{"compound": "rock-salt CaS", "space_group": "Fm-3m", "system": "-1% uniaxial strain along [001]", "method": "GW (G0W0@PBE)", "calculated lowest direct bandgap [eV]": 4.953, "observed": "unstrained CaS (NaCl structure, Fm-3m): smallest direct gap = 5.34 eV (2 K, at X)"}
{"compound": "ZnCuO2", "space_group": "P3m1, trigonal", "system": "neutral lithium at an interstitial site, 36-atom cell", "method": "PBEsol", "largest atomic shift in the host crystal [Å]": 0.416}
{"compound": "CuRh2Si", "space_group": "Fm-3m, cubic", "system": "compare: mixture", "method": "RPBE against the same mixture", "RPBE energy relative to the mixture of competing phases [meV per atom]": 15}
{"compound": "Co2LaB2", "space_group": "I4/mmm, tetragonal", "method": "r2SCAN", "V/N [Å³ per atom]": 13.2}